First-principles data

According to r²SCAN+rVV10, orthorhombic K₄P₃ (Cmcm) has a reflectivity at 450 nm of 24 %, a reflectivity at 550 nm of 16 %, a reflectivity at 633 nm of 21 % and a reflectivity at 650 nm of 22 %.
At the DFT-r2SCAN level, CrNiRhPt (Pmmm) shows a reflectivity at 450 nm of 70 %, a reflectivity at 550 nm of 67 %, a reflectivity at 633 nm of 66 % and a reflectivity at 650 nm of 65 %.
At the DFT-r2SCAN level, orthorhombic Pd₂Y₃Ge₃ (Cmcm) shows a reflectivity at 450 nm of 44 %, a reflectivity at 550 nm of 44 %, a reflectivity at 633 nm of 48 % and a reflectivity at 650 nm of 48 %.
According to DFT-r2SCAN, orthorhombic Cu₃La₂Ge₅ (Ibam) has a reflectivity at 450 nm of 56 %, a reflectivity at 550 nm of 59 %, a reflectivity at 633 nm of 59 % and a reflectivity at 650 nm of 60 %.